La₂Cr₂C₃ (#12)
functional: DFT-PBEsol
unit cell volume (Z = 2): 205.8 Å³

Zn₇Be₈RhS₁₆ (#1)
functional: DFT-r2SCAN
unit-cell volume (32 atoms): 546.2 Å³
volume per atom: 17.07 Å³

AgAlTe₂ (silver aluminum telluride) (#6)
functional: DFT-PBEsol
unit-cell volume: 430.9 Å³
number of atoms in the cell: 16
volume per atom: 26.93 Å³

MoGa (#141)
functional: SevenNet-0 (machine-learned potential)
unit cell volume (16 atoms): 254.2 Å³

Co₃NiSi₄ (#146)
functional: PET-OMat-S (machine-learned potential)
conventional cell volume (hexagonal axes, Z = 3): 262.9 Å³
volume per atom: 10.95 Å³

Lu₂Si₂O₇ (lutetium pyrosilicate) (#12)
functional: optB88-vdW
unit-cell volume (22 atoms): 281.8 Å³
volume per atom: 12.81 Å³

Hf2SnSiO8 (I-4m2)
functional: DFT-PBEsol
cell volume V: 286.0 Å³
number of formula units Z: 2

rock-salt zinc sulfide
functional: PET-MAD-S 1.6 (machine-learned potential)
cell volume (8 atoms): 129.6 Å³

NaLi₂Au₃C₆ (#155)
functional: DFT-PBEsol
cell volume (hexagonal axes, 36 atoms): 621.4 Å³

Na5Cu4O9 (C2/m)
functional: DFT-r2SCAN
unit cell volume: 414.7 Å³
number of atoms in the cell: 36
volume per atom: 11.52 Å³

BrCl₃ (bromine trichloride) (#148)
functional: r²SCAN+rVV10
volume of the conventional unit cell (hexagonal axes, Z = 6): 687.1 Å³

PdAgO₂ (#47)
functional: DFT-PBEsol
volume of the conventional unit cell (4 atoms): 53.55 Å³

(H₃O)Cs₂(HSO₄)(SO₄)·H₂O (#1)
functional: DFT-r2SCAN
volume of the unit cell: 349.8 Å³
number of atoms in the cell: 20
volume per atom: 17.49 Å³

ZrSiO₄ (zirconium silicate) (#3)
functional: DFT-PBEsol
conventional cell volume (Z = 3): 303.7 Å³

corundum-type titanium(III) oxide (#167)
functional: DFT-r2SCAN
unit-cell volume (hexagonal axes, 30 atoms): 309.3 Å³
volume per atom: 10.31 Å³

hexagonal Mn5Ge3 (P63/mcm)
functional: DFT-PBEsol
cell volume (Z = 2): 208.6 Å³

3R-copper aluminum oxide
functional: DFT-PBEsol
volume of the conventional unit cell (hexagonal axes): 118.9 Å³
number of atoms in the cell: 12

MnNi9Cu2 (P4/mmm)
functional: DFT-r2SCAN
conventional cell volume: 130.2 Å³
number of formula units Z: 1

Ca4Pd3Zn (Pmm2)
functional: AM05
conventional cell volume: 185.9 Å³
number of formula units Z: 1

SrCd2Sb2 (P-3m1)
functional: BEEF-vdW
volume of the conventional unit cell (Z = 1): 161.5 Å³

ordered MoS₀.₅Te₁.₅ (#31)
functional: r²SCAN+rVV10
cell volume: 287.2 Å³
number of atoms in the cell: 12

CsAg5Te3 (P42/mnm)
functional: r²SCAN+D4
volume of the unit cell (36 atoms): 983.5 Å³
volume per atom: 27.32 Å³

SnCd₃SeTe₃ (#160)
functional: PET-OMAD-S (machine-learned potential)
unit cell volume (hexagonal axes, Z = 3): 840.5 Å³

YSb3Te6 (R-3m)
functional: r²SCAN+rVV10
cell volume (hexagonal axes, 60 atoms): 2015 Å³

Ag₄SnSb (#123)
functional: PET-MAD-S 1.6 (machine-learned potential)
conventional cell volume (6 atoms): 121.8 Å³
volume per atom: 20.30 Å³

HfCo₂Si (#123)
functional: DFT (LDA)
cell volume V (Z = 1): 48.88 Å³
volume per atom: 12.22 Å³

IrAsSe (#29)
functional: r²SCAN+rVV10
unit cell volume: 422.2 Å³
number of formula units Z: 8

YBiTe₃ (#160)
functional: rev-vdW-DF2
unit cell volume (hexagonal axes): 513.3 Å³
number of atoms in the cell: 15

MgGa₂S₄ (magnesium thiogallate) (#111)
functional: DFT-HSE06
volume of the conventional unit cell: 155.1 Å³
number of atoms in the cell: 7
volume per atom: 22.16 Å³

Ni₂RhAl₄ (#139)
functional: DFT-PBEsol
volume of the conventional unit cell (Z = 2): 191.4 Å³
volume per atom: 13.67 Å³

SrPbF₄ (#123)
functional: DFT-r2SCAN
unit cell volume (6 atoms): 100.4 Å³

Ba₄Cu (#221)
functional: DFT-r2SCAN
cell volume V: 277.9 Å³
number of atoms in the cell: 5